Simulation summary

## InMg7Sn2 (space group I4/mmm, tetragonal)
r2SCAN results
DOS at the Fermi level: 0.18 per eV per atom

## C3Ge2N3Zr8 (space group P-3m1, trigonal)
r2SCAN results
DOS at the Fermi level: 0.31 per eV per atom

## C15 Mn2U
r2SCAN results
DOS at the Fermi level: 1.01 per eV per atom

## Al2MnV3 (space group P4mm, tetragonal)
r2SCAN results
DOS at the Fermi level: 0.37 per eV per atom

## Ca2Cu3Ga2 (space group C2/m, monoclinic)
r2SCAN results
DOS at the Fermi level: 0.39 per eV per atom

## Y2CrTcSi2C (space group Cm)
r2SCAN results
DOS at the Fermi level: 0.51 per eV per atom

## Ca2InPd (space group R3m, rhombohedral)
r2SCAN+rVV10 results
DOS at the Fermi level: 0.68 per eV per atom

## Mg3NiRh2Sn3 (space group P-62m, hexagonal)
r2SCAN results
DOS at the Fermi level: 0.37 per eV per atom

## BaOs2P2 (space group I4/mmm)
r2SCAN results
DOS at the Fermi level: 0.34 per eV per atom

## Rb4TlBr6 (space group P4/mnc)
r2SCAN+rVV10 results
DOS at the Fermi level: 0.13 per eV per atom

## FePt5Rh2 (space group Fmmm, orthorhombic)
r2SCAN results
DOS at the Fermi level: 0.99 per eV per atom

## La2MnIr3Si4 (space group P-4m2)
r2SCAN results
DOS at the Fermi level: 0.56 per eV per atom

## AgMg5Ni4 (space group P4/mmm, tetragonal)
r2SCAN results
DOS at the Fermi level: 0.32 per eV per atom

## CCaGaRu2 (space group Cmcm, orthorhombic)
r2SCAN results
DOS at the Fermi level: 0.64 per eV per atom

## CaIrZn11 (space group C2/m)
r2SCAN results
DOS at the Fermi level: 0.36 per eV per atom

## Mg4Zn2Al (space group R-3m)
r2SCAN results
DOS at the Fermi level: 0.37 per eV per atom